Computed values

| Formula | Space group | Case | Method | Result |
|---|---|---|---|---|
| SrLu2O4 | Pnma | (001) surface, ending in O over O and Sr | DFT-r2SCAN | theoretical surface band gap 3.14 eV |
| InGaF6 | R-3 | - | DD-r2SCANH | theoretical minimum direct band gap 10.25 eV |